We ran r2SCAN meta-GGA on YTi4Rh5 [P4/mmm] and found that its calculated band gap is 0.00 eV.
We ran TPSSh on hexagonal RbTlS2 [No. 187] and found that its calculated smallest direct gap is 2.437 eV.
When tetragonal ZrSnS [No. 129] is calculated with r²SCAN+rVV10, the energy of formation is -1.07 eV/atom.
We ran r²SCAN+rVV10 on Cu2CdSnTe4(101) [I-42m] on a GaP(110) [F-43m] substrate and found that its work of separation is 0.81 J/m², its shortest distance across is 2.47 Å and its interface dipole is 0.17 eV.
We ran HSE06+SOC on free holes in tetragonal Ca2Mg2As2O [No. 139] and found that its highest power factor over relaxation time (with a coefficient of at least 100 microvolt per K, 300 K) is 9.0 ×10¹⁰ W/(m K² s).
When Ni3PtGe4 [Pm] is calculated with r2SCAN meta-GGA, the plasma frequency is 4.60 eV, the rms Fermi velocity is 6.03 ×10⁵ m/s, the resistivity times mean free path is 15.1 ×10⁻¹⁶ Ω m², the lowest plasma frequency is 4.00 eV, the highest plasma frequency is 5.04 eV and the resistivity times mean free path along best axis is 13.5 ×10⁻¹⁶ Ω m².
We ran r²SCAN+U+rVV10 on monoclinic LiMnInCl4 [No. 11] and found that its net moment is 0.00 μB/atom.
When orthorhombic Ag2GeSe2S [No. 36] is calculated with HSE06 hybrid DFT, the calculated least direct gap is 1.35 eV and the calculated band gap with spin-orbit coupling is 1.05 eV.